Crystal  Symmetry  Case  Theory  Remark  Result
Na2Pa2ZrSe6  C2/m  -  r2SCAN+rVV10  -  Pa-projected spin moment magnitude from a calculation with spin-orbit coupling 0.96 μ_B; Zr-projected spin moment magnitude from a calculation with spin-orbit coupling 0.61 μ_B
Rh3LiSi2  P-3m1  -  r²SCAN  -  worst-axis ρ0λ 16.6 ×10⁻¹⁶ Ω m²
cubic calcium difluoride  -  +1.12% shear strain between [110] and [001]  SevenNet-l3i5 (machine-learned potential)  -  frequency of the lowest Γ-point optical mode (negative values denote imaginary frequencies) 211.3 cm^-1
In3Se4  C2/m  -  HSE  doubtful: it includes the strain energy of another functional's geometry  formation energy per atom -0.5 eV atom⁻¹
HgAg2GeTe2Se2  C2  conduction electrons  r2SCAN + spin-orbit coupling  The undoped crystal's own electrons and holes change the coefficient by 10 μV/K or more up to 10¹⁸ per cm³ at 600 K and up to 10¹⁹ at 900 K, and the second set's often at heavier doping and lower temperature too. Those values hang on the gap, and on giving electrons and holes the same relaxation time. r2SCAN usually makes a gap too narrow. HSE06 gives these bands a gap of 0.46 eV  absolute Seebeck coefficient S(T = 900 K) at doping level N = 1e+18 cm⁻³ -127 uV/K; absolute Seebeck coefficient S(T = 900 K) at doping level N = 1e+19 cm⁻³ -174 uV/K; absolute Seebeck coefficient S(T = 900 K) at doping level N = 1e+20 cm⁻³ -161 uV/K
In0.5Al0.5As0.375Sb0.625/AlSb heterojunction, (001) orientation, at the in-plane lattice constant of InAs  -  -  HSE06 + spin-orbit coupling  -  conduction band lineup (second layer measured from the first layer) 0.377 eV; valence band lineup (first layer measured from the second layer) 0.048 eV; theoretical band gap Eg of the first layer 0.995 eV; theoretical band gap Eg of the second layer 1.419 eV
Ga2ZnPtBa  I-4m2  -  rMS-RPBEl  -  volume 22 Å³/atom
Pb5Bi2Se2S6  P-3m1  -  r2SCAN+rVV10  -  ⟨q_Bader⟩(Pb) 1.05 e; ⟨q_Bader⟩(Bi) 1.17 e; ⟨q_Bader⟩(Se) -0.67 e; ⟨q_Bader⟩(S) -1.05 e
monoclinic ZrO2  P21/c  Mg on Zr's site next to Mg on Zr's site  PBE0  the host may rearrange around Mg_Zr–Mg_Zr(0)  complex binding energy ((Mg_Zr-Mg_Zr)[0] formed from Mg_Zr[0] + Mg_Zr[0], > 0 is attractive) 1.15 eV
Cu2Bi2O2TeSe (102)  P4mm  terminated by O over Cu and Te, from the bulk band edges  r²SCAN  -  surface ionisation energy 4.4 eV
cubic CsAu(110) with a SiO2(110) (I-42d) overlayer  -  -  r2SCAN+rVV10 with HSE06 band edges  -  valence band lineup (film measured from the substrate) -5.06 eV; conduction band lineup (film measured from the substrate) 1.70 eV
Ga2Fe8Si  C2/m  -  r²SCAN  -  total magnetic moment per atom 1.8 μB per atom
PdZnSr3O6  R-3c  Li-on-Zn substitution (Li_Zn)  HSE  further charges may be stable  E(+1/0) - E_VBM 0.41 eV; E_CBM - E(+1/0) 3.42 eV; E(0/-1) - E_VBM 0.46 eV; E_CBM - E(0/-1) 3.36 eV
GeSiSe3  P-31m  -  r2SCAN+rVV10  -  unscreened plasma frequency 2.46 eV; Fermi velocity vF (rms) 3.29 ×10⁵ m/s; interconnect figure of merit ρλ 34.7 ×10⁻¹⁶ Ω m²; minimum plasma energy ħω_p 2.06 eV; largest intraband plasma frequency 2.64 eV; ρλ product along the best axis 32.7 ×10⁻¹⁶ Ω m²
Zr6N5  I4/mmm  (101) surface  r²SCAN  -  E_surf 1.8 J/m^2
strontium closo-dodecaborate  P31c  at 600 K  r²SCAN  -  third-order anharmonic force in classically sampled thermal configurations as a percent of the harmonic force 22
Sn13Sr3  Amm2  tin-119 Mössbauer spectra  r²SCAN  -  average isomer shift relative to CaSnO3 or SnO2 2.61 mm/s
Ta2Se  P4/nmm  Se and Ta on each other's sites, charge: 0  r2SCAN+rVV10  -  formation energy of a close antisite pair 3.42 eV
Fe6TlGe  P4/mmm  -  HSE  -  volume 14 Å³/atom
Sn4Cu2Fe  I4/mmm  -  r²SCAN  -  frequency of the lowest Γ-point optical mode (negative values denote imaginary frequencies) -67.13 cm^-1
Rh2In2O7  Fd-3m  -  r²SCAN  -  volume 11 Å³/atom
DyRhIn  P-62m  -  r²SCAN  -  bulk elastic modulus 109 GPa
Ca4FeO5  I4/m  (001) surface, 9.4 Å film  PBEsol+DMFT  -  maximum dynamically screened moment of a d shell in the paramagnetic state 3.880 μ_B; maximum instantaneous local moment of a d shell 3.896 μ_B
Fe3V2Ge2 (10-11)  R3m  terminated by V over Fe, Ge, Fe, V and Fe, from the bulk band edges  r²SCAN  -  conduction band minimum below the vacuum level 3.5 eV
Tl5Si2  I4/mmm  -  r²SCAN  -  formation energy per atom 0.3 eV atom⁻¹
Na2PO2N  Cmc21  -  r2SCAN shifted to the HSE06 gap  -  n (E ∥ a, λ = 589 nm) 1.59; refractive index nb at 589 nm 1.62; refractive index along the c axis at 589 nm 1.64
ZnNi3Ca2As4  P-4m2  -  HSE  -  theoretical band gap 0.0 eV
alpha-Bi2O3  P21/c  C on O's site, site 4e at 0.28 0.2 0.21, in the growth that favours it most  r2SCAN with HSE06 band edges  further charges may be stable  formation energy for EF in the middle of the band gap 4.97 eV
GaInS2  Pmn21  -  r²SCAN  -  formation energy per atom -0.7 eV atom⁻¹
K2NiF5  P4/mmm  -  r2SCAN+U  -  formation energy relative to the convex hull 1 meV/atom; ρ_calc 3.00 g/cm³
Na3SiTe3  P21/c  -  r2SCAN+rVV10  -  electron density-of-states effective mass 1.1 m_0; effective density of states in the conduction band at 300 K 3e+19 cm^-3; energy separation to the next conduction band 0.01 eV; hole effective mass 2.2 m_0; effective hole mass for density of states calculations 4.5 m_0; effective DOS Nv (T = 300 K) 2.4e+20 cm^-3
TaRuRhIn  F-43m  -  r²SCAN  -  optical reflectivity R at 450 nm 54 %; optical reflectivity R at 550 nm 48 %; optical reflectivity R at 633 nm 50 %; optical reflectivity R at 650 nm 50 %